{"formula": "intermetallic La₃FeSn₃", "sg": "C2/m, monoclinic", "xc": "r2SCAN meta-GGA", "elastic constant (C44) [GPa]": 46.9, "elastic constant (C55) [GPa]": 25.0, "elastic constant (C66) [GPa]": 36.6, "elastic constant (C15) [GPa]": -2.6, "elastic constant (C25) [GPa]": 1.3, "elastic constant (C35) [GPa]": 3.8}